Computed values

Compound, Symmetry, Theory, Result
rhombohedral Ba2Pt6AlP, "R-3m, No. 166", r2SCAN, "cell volume (hexagonal axes, 30 atoms) 632.5 Å³"
CuAu3Sb4P8F48, P1, HSE06+D3, unit-cell volume (Z = 1) 1028 Å³
monoclinic Bi2(SO4)3, "C2/c, No. 15", r2SCAN, unit cell volume (Z = 4) 971.0 Å³
BaAu3Ga, I4mm, SevenNet-l3i5 (machine-learned potential), volume of the conventional unit cell 244.6 Å³; number of formula units Z 2